{"formula": "SbRh3", "sg": "Pm-3m, cubic", "xc": "PET-OMAD-S (machine-learned potential)", "cell volume V (Z = 1) [Å³]": 59.75, "volume per atom [Å³]": 14.94}
{"formula": "CoFeB", "sg": "Ima2", "xc": "DFT-PBEsol", "cell volume V [Å³]": 102.5, "number of atoms in the cell": 12}
{"formula": "MgCuCl3", "sg": "R-3, rhombohedral", "xc": "PET-OMAD-S (machine-learned potential)", "unit cell volume (hexagonal axes, 30 atoms) [Å³]": 635.0}
{"formula": "Sc4Pb3Ge", "sg": "Cm, monoclinic", "xc": "DFT (LDA)", "cell volume V (16 atoms) [Å³]": 351.2}
{"formula": "Ta6FeAl2", "sg": "P-62m, hexagonal", "xc": "DFT-PBEsol", "volume of the conventional unit cell [Å³]": 147.6, "number of formula units Z": 1}
{"formula": "InTaO4", "sg": "Cmmm, orthorhombic", "xc": "MACE-MPA-0 (machine-learned potential)", "volume of the conventional unit cell [Å³]": 154.3, "number of formula units Z": 2}
{"formula": "Sr3MnSbF5", "sg": "P6_3mc, hexagonal", "xc": "r²SCAN+U", "cell volume [Å³]": 394.6, "number of formula units Z": 2, "volume per atom [Å³]": 19.73}
{"formula": "TiTaCo6", "sg": "P4/mmm", "xc": "EAM (force field)", "unit-cell volume (8 atoms) [Å³]": 99.88}
{"formula": "Ba2TiS2Te2", "sg": "I4/mmm, tetragonal", "xc": "DFT-PBEsol", "unit cell volume [Å³]": 394.0, "number of formula units Z": 2}
{"formula": "Hf3TiNi4Ge4", "sg": "Pm, monoclinic", "xc": "DFT-r2SCAN", "cell volume V [Å³]": 177.5, "number of formula units Z": 1}
{"formula": "Cd2ZnSe3", "sg": "P3m1", "xc": "PET-MAD-S 1.6 (machine-learned potential)", "unit cell volume (Z = 1) [Å³]": 160.4, "volume per atom [Å³]": 26.73}
{"formula": "CoZnGa", "sg": "Pmmm, orthorhombic", "xc": "DFT-r2SCAN", "cell volume V (Z = 1) [Å³]": 44.10}
{"formula": "Mg4NiCu", "sg": "P6_222, hexagonal", "xc": "DFT-PBE", "unit cell volume (18 atoms) [Å³]": 317.2}
{"formula": "MnCuAl2", "sg": "P4/mmm", "xc": "revTPSS", "unit-cell volume (4 atoms) [Å³]": 51.07}
{"formula": "Mg3TeSe2", "sg": "Immm", "xc": "TPSS", "unit-cell volume (12 atoms) [Å³]": 272.1, "volume per atom [Å³]": 22.68}
{"formula": "Ba2Ni2Cu", "sg": "R-3m, rhombohedral", "xc": "DFT-r2SCAN", "volume of the conventional unit cell (hexagonal axes) [Å³]": 428.9, "number of atoms in the cell": 15}
{"formula": "IrB3", "sg": "P6_3/mmc, hexagonal", "xc": "DFT-r2SCAN", "unit cell volume [Å³]": 68.24, "number of atoms in the cell": 8}
{"formula": "Ag2HgSiTe2S2", "sg": "C2, monoclinic", "xc": "r²SCAN+rVV10", "unit cell volume (Z = 2) [Å³]": 412.0}
{"formula": "MoCo", "sg": "Pmma, orthorhombic", "xc": "PET-OMat-S (machine-learned potential)", "unit cell volume [Å³]": 51.60, "number of formula units Z": 2, "volume per atom [Å³]": 12.90}
{"formula": "LiCa2AsO", "sg": "P4/mmm", "xc": "MACE-MPA-0 (machine-learned potential)", "unit-cell volume (Z = 1) [Å³]": 91.30}
{"formula": "IrGe2", "sg": "I4/mcm, tetragonal", "xc": "HISS+SOC", "volume of the unit cell (Z = 4) [Å³]": 185.3}
{"formula": "Sc2InAl2N5", "sg": "Immm", "xc": "PET-OMat-S (machine-learned potential)", "cell volume (20 atoms) [Å³]": 215.0, "volume per atom [Å³]": 10.75}
{"formula": "Bi3TeS6", "sg": "P2_1/m, monoclinic", "xc": "DFT (LDA)", "volume of the conventional unit cell [Å³]": 480.8, "number of formula units Z": 2}
{"formula": "PdPtSTe", "sg": "R3m, rhombohedral", "xc": "r²SCAN+D3(BJ)", "unit cell volume (hexagonal axes, Z = 3) [Å³]": 237.4}